## hexagonal Sr3Ir2O8 (space group P-6), temperature: 300
HSE06 results
four-phonon scattering rate normalized to the total rate for heat-carrying phonons at 300 K (BTE at the HSE06 level): 3.8 %
cutoff MFP giving half of the total lattice thermal conductivity at 300 K by the BTE with the HSE06 hybrid functional: 42.9 nm

## monoclinic Ni(ClO3)2 (nickel chlorate) (space group P21/c), temperature: 300
HSE06 results
four-phonon scattering rate normalized to the total rate for heat-carrying phonons at 300 K (BTE at the HSE06 level): 29.3 %
cutoff MFP giving half of the total lattice thermal conductivity at 300 K by the BTE with the HSE06 hybrid functional: 17.0 nm